Computed values

compound	space group	method	result
Tl4H4Te2O10·10H2O	P-1, #2	r2SCAN+rVV10	electric field gradient (EFG) Vzz at tellurium nuclei 11.6 ×10²¹ V/m²; electric field gradient asymmetry η at the tellurium nucleus 0.67
Mn3N2	R-3c, #167	r2SCAN meta-GGA	electric field gradient (EFG) Vzz at manganese nuclei 6.27 ×10²¹ V/m²; electric field gradient asymmetry η at the manganese nucleus 0.94; absolute value of the nuclear quadrupole coupling constant of manganese 50.0 MHz; Mn NQR frequency ν_NQR (highest line) 13.3 MHz; electric field gradient (EFG) Vzz at nitrogen nuclei 0.55 ×10²¹ V/m²; electric field gradient asymmetry η at the nitrogen nucleus 0.42
Cs8Au3Br4Cl	R-3m, #166	r2SCAN+rVV10	electric field gradient (EFG) Vzz at chlorine nuclei 0.04 ×10²¹ V/m²; electric field gradient asymmetry η at the chlorine nucleus 0.00; absolute value of the nuclear quadrupole coupling constant of chlorine 0.080 MHz; Cl NQR frequency ν_NQR (highest line) 0.040 MHz
BaSnP	P4/nmm, #129	r2SCAN+rVV10	electric field gradient (EFG) Vzz at phosphorus nuclei 6.40 ×10²¹ V/m²; electric field gradient asymmetry η at the phosphorus nucleus 0.00
TlSbF4	P21/c, #14	r2SCAN meta-GGA	electric field gradient (EFG) Vzz at thallium nuclei -4.84 ×10²¹ V/m²; electric field gradient asymmetry η at the thallium nucleus 0.12; electric field gradient (EFG) Vzz at antimony nuclei -33.0 ×10²¹ V/m²; electric field gradient asymmetry η at the antimony nucleus 0.14; absolute value of the nuclear quadrupole coupling constant of antimony 434 MHz; Sb NQR frequency ν_NQR (highest line) 130 MHz
BaRu2BP	I4mm, #107	r2SCAN meta-GGA	electric field gradient (EFG) Vzz at barium nuclei -18.5 ×10²¹ V/m²; electric field gradient asymmetry η at the barium nucleus 0.00; absolute value of the nuclear quadrupole coupling constant of barium 106 MHz; Ba NQR frequency ν_NQR (highest line) 52.8 MHz; electric field gradient (EFG) Vzz at ruthenium nuclei 12.4 ×10²¹ V/m²; electric field gradient asymmetry η at the ruthenium nucleus 0.17
KNiCl3	P63cm, #185	r2SCAN+U	electric field gradient (EFG) Vzz at potassium nuclei 0.80 ×10²¹ V/m²; electric field gradient asymmetry η at the potassium nucleus 0.41; absolute value of the nuclear quadrupole coupling constant of potassium 1.16 MHz; K NQR frequency ν_NQR (highest line) 0.596 MHz
HgHfGeO5	C2/c	r2SCAN meta-GGA	electric field gradient (EFG) Vzz at germanium nuclei 4.51 ×10²¹ V/m²; electric field gradient asymmetry η at the germanium nucleus 0.35
MgNb3Se6	P6322, #182	r2SCAN meta-GGA	electric field gradient (EFG) Vzz at magnesium nuclei -0.64 ×10²¹ V/m²; electric field gradient asymmetry η at the magnesium nucleus 0.00; absolute value of the nuclear quadrupole coupling constant of magnesium 3.10 MHz; Mg NQR frequency ν_NQR (highest line) 0.929 MHz; electric field gradient (EFG) Vzz at selenium nuclei -4.67 ×10²¹ V/m²; electric field gradient asymmetry η at the selenium nucleus 0.83
Zn2AlCr3Se8	R-3m, #166	r2SCAN meta-GGA	electric field gradient (EFG) Vzz at zinc nuclei 0.34 ×10²¹ V/m²; electric field gradient asymmetry η at the zinc nucleus 0.00; absolute value of the nuclear quadrupole coupling constant of zinc 1.01 MHz; Zn NQR frequency ν_NQR (highest line) 0.302 MHz; electric field gradient (EFG) Vzz at aluminum nuclei -0.199 ×10²¹ V/m²; electric field gradient asymmetry η at the aluminum nucleus 0.00
Rb3Ca2H7	I4/mmm, #139	r2SCAN meta-GGA	electric field gradient (EFG) Vzz at calcium nuclei -0.075 ×10²¹ V/m²; electric field gradient asymmetry η at the calcium nucleus 0.00; absolute value of the nuclear quadrupole coupling constant of calcium 0.074 MHz; Ca NQR frequency ν_NQR (highest line) 0.016 MHz
Ba3ScSb2O9	P-3m1	r2SCAN meta-GGA	electric field gradient (EFG) Vzz at scandium nuclei -0.29 ×10²¹ V/m²; electric field gradient asymmetry η at the scandium nucleus 0.00; absolute value of the nuclear quadrupole coupling constant of scandium 1.56 MHz; Sc NQR frequency ν_NQR (highest line) 0.334 MHz; electric field gradient (EFG) Vzz at antimony nuclei -4.06 ×10²¹ V/m²; electric field gradient asymmetry η at the antimony nucleus 0.00